Computed values

monoclinic Nb2Se5Ta in P2_1/m by PET-OMat, harmonic, on a structure that the potential relaxed and DFT didn't → upper-to-lower edge frequency ratio of the lowest phonon band gap (machine-learning potential, 1 if no gap) 1, MLIP zero-point energy E_ZPE 31.8 meV/atom, MLIP vibrational entropy S_vib at 298 K 262.4 J/(mol K)